{"compound": "Hf2GeN4", "space_group": "I-42d", "system": "+1.2% uniaxial strain along [001]", "method": "DFT-r2SCAN", "static permittivity": 27.2}
{"compound": "CoPt2Cu5", "space_group": "I4/mmm", "method": "MACE-MPA-0 (machine-learned potential)", "elastic constant C11 [GPa]": 288.4, "elastic constant C12 [GPa]": 41.42, "elastic constant C13 [GPa]": 163.8, "elastic constant C33 [GPa]": 220.2, "elastic constant C44 [GPa]": 105.8}
{"compound": "BaUZrO6", "space_group": "P-31c", "method": "r²SCAN shifted to the HSE06 gap + SOC", "onset of direct absorption at 1 per μm [eV]": 3.95, "theoretical onset above band gap [eV]": 0.17, "onset of direct absorption at 10 per μm [eV]": 4.83, "direct absorption at 589 nm [per μm]": 0.00, "efficiency of an ideal solar cell 0.5 μm thick by direct absorption [%]": 0.1}
{"compound": "FeHfBr6", "space_group": "C2/c", "method": "DFT-HSE06", "sizes of the largest moments within atomic spheres (Fe) [μB]": 3.64}
{"compound": "Mg2Sc2Li", "space_group": "I4/mmm", "method": "PET-OMat-S (machine-learned potential)", "elastic constant C44 [GPa]": 40.15, "Poisson's ratio (Hill average)": 0.256, "longitudinal speed of sound in a polycrystal [km/s]": 5.670, "transverse speed of sound in a polycrystal [km/s]": 3.245, "elastic Debye temperature [K]": 381.3}
{"compound": "YInSe3", "space_group": "R3m", "method": "r²SCAN+D4", "density [g/cm³]": 5.07, "energy above competing phases [meV/atom]": 24}
{"compound": "film of TlBiS2(0001) on Rb2HgO2(101), coincidence cell 3", "method": "r²SCAN+rVV10", "work of separation [J/m²]": 0.679, "shortest distance across [Å]": 2.72, "interface dipole [eV]": 1.99}
{"compound": "Ir7Ni3", "space_group": "C2/m", "system": "+2.25% biaxial strain in the (001) plane, other dimensions held", "method": "DFT-r2SCAN", "density of states within about 0.2 eV of the Fermi level [states/eV per atom]": 1.039, "spin polarisation near the Fermi level [%]": -13.09, "largest spin moment on one atom [μB]": 0.829}
{"compound": "C12H22N2O2S2", "space_group": "P-1", "method": "r²SCAN+rVV10", "highest phonon frequency [cm-1]": 3147, "mean phonon frequency [cm-1]": 1244, "Debye temperature of the mean phonon frequency [K]": 2386, "widest phonon gap [cm-1]": 1320, "zero point energy [meV/atom]": 231.3, "isochoric specific heat at 298 K [J/(g K)]": 1.15}
{"compound": "ZnSnSb2 (zinc tin antimonide)", "space_group": "I-42d", "system": "-3% uniaxial strain along [110]", "method": "DFT-PBEsol", "energy relative to the unstrained cell [meV/atom]": 5.937, "uniaxial stress, positive in tension [GPa]": -2.115}
{"compound": "C28H26Sn2", "space_group": "P-1", "method": "GLLB-SC", "remark": "doubtful", "hole mass (harmonic mean over directions) [m_e]": 5.125}
{"compound": "tetragonal tin monoxide", "system": "Sn self-interstitial", "method": "r²SCAN+rVV10 with HSE06 band edges", "remark": "further charges may be stable", "transition level above valence band (+2/+1) [eV]": 0.10, "transition level below conduction band (+2/+1) [eV]": 0.17}
{"compound": "BaAg2Se2", "space_group": "Pnma", "method": "r²SCAN+rVV10", "theoretical band gap [eV]": 0.68}
{"compound": "PdPtAgS3", "space_group": "C2/m", "method": "DFT-HSE06", "theoretical band gap [eV]": 1.13}
{"compound": "Ba2Lu2O5", "space_group": "Ima2", "system": "at 600 K", "method": "DFT-r2SCAN", "lattice thermal conductivity (a) [W/(m K)]": 1.5, "lattice thermal conductivity (b) [W/(m K)]": 1.5, "lattice thermal conductivity (c) [W/(m K)]": 1.5}
{"compound": "InBO2", "space_group": "P41", "method": "DFT-r2SCAN", "energy of formation [eV per atom]": -1.94}